Formula, Space group, Functional, Volume-normalized absorption cross section of a small nanosphere in water (400–700 nm) [μm²/μm³], Volume-normalized absorption cross section of a small nanosphere in water (700–1350 nm) [μm²/μm³]
Ca2Ni3Si2, "Pmma, no. 51", DFT-r2SCAN, 25, 5.1
HfAgB, Cmcm, DFT-r2SCAN, 15, 5.9
TiAs2, "I4/mcm, no. 140", DFT-r2SCAN, 9.9, 3.2
ScNiGa3, "Pnma, no. 62", DFT-r2SCAN, 12, 5.4
HfZrAs2Se2, "Imm2, no. 44", DFT-r2SCAN, 9.7, 5.8
Mo5CrGa2, P-4m2, DFT-r2SCAN, 9.2, 3.3
Mg9GaSn2, "P4/mmm, no. 123", DFT-r2SCAN, 7.9, 3.7
BaPd5Ge2, "Immm, no. 71", DFT-r2SCAN, 20, 6.2
BaPd2Zn2, "I4/mmm, no. 139", DFT-r2SCAN, 22, 7.2
Sc3Bi, I4/mmm, DFT-r2SCAN, 16, 6.8
Sc5Ga4, "C2/m, no. 12", DFT-r2SCAN, 22, 5.7
Zr3Se2, "I4/mmm, no. 139", r²SCAN+rVV10, 15, 5.3
Ca2Ni6SiB, "R-3m, no. 166", DFT-r2SCAN, 24, 5.2
Hf6RuSi2, "P-62m, no. 189", DFT-r2SCAN, 14, 4.9
BaMg2PdZn, "P4/mmm, no. 123", DFT-r2SCAN, 18, 11
4H-NbSe2, -, r²SCAN+rVV10, 7.3, 3.1
Ca3Y3Si4, "Amm2, no. 38", DFT-r2SCAN, 15, 5.0
LaPdGa3, I-4m2, DFT-r2SCAN, 17, 6.4
YAuGa, "P63/mmc, no. 194", DFT-r2SCAN, 24, 6.7
La2C2S, "C2/c, no. 15", DFT-r2SCAN, 29, 11
Sc8C3OSe3, "R-3m, no. 166", DFT-r2SCAN, 13, 10
Sc2Co2Sn, Immm, DFT-r2SCAN, 15, 5.1
RuPdPt2, "P4/mmm, no. 123", DFT-r2SCAN, 8.6, 1.7
Ti4Zn2In5, "P2/m, no. 10", DFT-r2SCAN, 14, 4.7